## ZnHgCaTe₃ (space group P3m1, No. 156)
LDA results
enthalpy of formation: -0.55 eV per atom

## IrGa₃TeS₂ (space group Cm, No. 8)
r2SCAN+rVV10 results
enthalpy of formation: -0.59 eV per atom

## PbHgBa (space group P6₃/mmc, No. 194)
PBEsol results
enthalpy of formation: -0.53 eV per atom

## Ga₂Ru₃Ge₃ (space group P4̄n2, No. 118)
r²SCAN results
enthalpy of formation: -0.37 eV per atom